Simulation summary

DFT-r2SCAN predicts that LaSnSbO₆ (P312, #149) has a magnetization M of 0.00 μB/atom.